Simulation summary

When K2MgSiTe4 (I-4) is calculated with DFT-PBEsol, the conventional cell volume is 570.5 Å³, the number of formula units Z is 2 and the volume per atom is 35.66 Å³.

We ran MACE-MPA-0 (machine-learned potential) on TaRuCoGa (F-43m) and found that its conventional cell volume (Z = 4) is 225.5 Å³ and its volume per atom is 14.09 Å³.

We ran CHGNet 0.3.0 (machine-learned potential) on 4H diamond (carbon) and found that its conventional cell volume is 45.70 Å³, its number of atoms in the cell is 8 and its volume per atom is 5.712 Å³.

We ran DFT-r2SCAN on FrLuS2 (francium lutetium sulfide) (R-3m) and found that its conventional cell volume (hexagonal axes, Z = 3) is 343.5 Å³.

We ran r2SCAN+U on La2MgNiO6 (lanthanum magnesium nickel oxide) (C2/m) and found that its conventional cell volume is 228.0 Å³ and its number of atoms in the cell is 20.

We ran DFT (LDA) on Hg4SSe3 (R3m) and found that its conventional cell volume (hexagonal axes) is 655.3 Å³ and its number of formula units Z is 3.

We ran DFT-HSE06 on LiNbO3-type zinc metatitanate (R3c) and found that its conventional cell volume (hexagonal axes) is 306.9 Å³ and its number of atoms in the cell is 30.

We ran DFT-r2SCAN on Li2BaCd2Ge2 (R-3m) and found that its conventional cell volume (hexagonal axes, Z = 3) is 480.0 Å³.

We ran DFT-r2SCAN on rubidium dichromate (C2/c) and found that its conventional cell volume is 780.6 Å³ and its number of formula units Z is 4.

When NaMgSbI6 (P312) is calculated with DFT-PBEsol, the conventional cell volume (9 atoms) is 340.4 Å³.

When PtPdGe2 (platinum palladium germanide) (Pmn21) is calculated with PET-OMat-S (machine-learned potential), the conventional cell volume is 134.1 Å³ and the number of formula units Z is 2.

We ran DFT-r2SCAN on intermetallic Ca4NiSn8 (Pmm2) and found that its conventional cell volume is 340.2 Å³, its number of atoms in the cell is 13 and its volume per atom is 26.17 Å³.

When CsRbK2Cd4As4 (C2/m) is calculated with GAM, the conventional cell volume (24 atoms) is 849.3 Å³.

We ran DFT-PBEsol on La2Lu2Ge2O (I4/mmm) and found that its conventional cell volume is 316.5 Å³ and its number of atoms in the cell is 14.

When Sc2HfTe5 (scandium hafnium telluride) (C2/m) is calculated with r2SCAN+rVV10, the conventional cell volume (16 atoms) is 492.0 Å³ and the volume per atom is 30.75 Å³.

When carbonyl sulfide (R3m) is calculated with vdW-DF2, the conventional cell volume (hexagonal axes, 9 atoms) is 194.4 Å³ and the volume per atom is 21.60 Å³.

We ran DFT-r2SCAN on stannite copper zinc silicon sulfide (I-42m) and found that its conventional cell volume (Z = 2) is 286.1 Å³.

We ran DFT-PBEsol on half-Heusler HfPtPb and found that its conventional cell volume (12 atoms) is 262.2 Å³.

We ran r2SCAN+D3(BJ) on MgCdGe2O4 (Pmm2) and found that its conventional cell volume is 114.5 Å³ and its number of formula units Z is 1.

When Sm2AlGe6 (samarium aluminum germanide) (C2/m) is calculated with DFT-r2SCAN, the conventional cell volume (Z = 4) is 746.6 Å³.

We ran PET-OMAD-S (machine-learned potential) on InSiCN (P3m1) and found that its conventional cell volume (Z = 1) is 50.33 Å³ and its volume per atom is 12.58 Å³.

We ran DFT-PBEsol on chalcopyrite copper gallium sulfide (I-42d) and found that its conventional cell volume (Z = 4) is 292.6 Å³ and its volume per atom is 18.29 Å³.

We ran r2SCAN+rVV10 on MgNiIn4Al4F30 (P-1) and found that its conventional cell volume (40 atoms) is 466.8 Å³.

When intermetallic Zr5Ti4Ir4 (I4/m) is calculated with PET-OMat-S (machine-learned potential), the conventional cell volume (26 atoms) is 491.2 Å³ and the volume per atom is 18.89 Å³.